DFT results

* Cu3Ni4ZrO12 [#204]: r²SCAN+U calculated whole band gap of the insulating spin 1.55 eV